Calculated properties

Q: What does HSE06 give for 4H-ZnS?
A: The cell volume is 159.7 Å³, the number of atoms in the cell is 8 and the volume per atom is 19.96 Å³.